Computed values

| compound | space group | theory | tuned short-range Fock exchange fraction α [%] | ⟨r²⟩ − ⟨r⟩² of the Wannier function used for tuning [Å²] |
|---|---|---|---|---|
| orthorhombic Cs2In2O3 | Pnc2, #30 | an optimally tuned hybrid (PBE-based) | 21.5 | 1.71 |
| LiLu3Cu2S6 | P31m | an optimally tuned hybrid (PBE-based) | 34.2 | 2.18 |
| orthorhombic Zn2OH(OH) | Cmc21, #36 | an optimally tuned hybrid (PBE-based) | 26.7 | 0.96 |